DFT results

Compound, Space group, Theory, Result
CoNiPd2, #187, PET-OMat-S (machine-learned potential), cell volume V 53.35 Å³; number of formula units Z 1
AuPSSe, #1, PET-OMAD-S+D3(BJ) (machine-learned potential), unit cell volume 165.4 Å³; number of atoms in the cell 8
HgS2Ta, #194, rev-vdW-DF2, conventional cell volume 174.5 Å³; number of formula units Z 2
AlCa10O50Si10TaTi8, #2, r2SCAN+U, unit cell volume (80 atoms) 920.8 Å³
CsMgRbSe2, #119, PBEsol, volume of the conventional unit cell 362.7 Å³; number of formula units Z 2
simple cubic As, -, PBE, volume of the unit cell (1 atom) 20.41 Å³
Sr2NiCoO6, P-3m1, r2SCAN+U, unit-cell volume (Z = 1) 118.8 Å³
PtW3, #223, r2SCAN, unit cell volume 126.0 Å³; number of atoms in the cell 8; volume per atom 15.76 Å³
MoRu7, P-6m2, r2SCAN, volume of the unit cell (Z = 1) 109.8 Å³
hexagonal La2O3, P-3m1, MACE-MPA-0 (machine-learned potential), cell volume V (5 atoms) 82.56 Å³
FeO, #139, r2SCAN+U+rVV10, unit cell volume (Z = 2) 41.00 Å³; volume per atom 10.25 Å³
Ag2BeGeSTe3, #1, MACE-MPA-0 (machine-learned potential), unit cell volume 214.5 Å³; number of formula units Z 1